DFT results

Calculations on ordered AlP0.5As0.5 (P-4m2, no. 115) with HSE06@PBE yield a theoretical lowest direct band-gap energy E_dir of 2.143 eV.
Calculations on SnLaCsSe4 (P21, no. 4) with r2SCAN+rVV10 yield a ferroelectric double-well depth of 10.6 meV per atom and a barrier height ΔE for switching the polarization from +P to −P of 10.6 meV per atom.